Q: What does DFT-r2SCAN give for Mn4Ir2H11 (space group P1)?
A: The largest site-resolved magnetic moment is 3.85 μ_B, the magnetization is 0.00 T and the energy advantage of parallel spin alignment over the best alternative arrangement is -144 meV per magnetic atom.